Simulation summary

crystal; symmetry; functional; result
rubidium barium telluride (Rb2Ba2Te3); I213, no. 199; r2SCAN+rVV10; "cell volume (28 atoms) 1156 Å³; volume per atom 41.27 Å³"
La3TeS2; I4/mmm, no. 139; DFT-r2SCAN; "cell volume 343.3 Å³; number of formula units Z 2"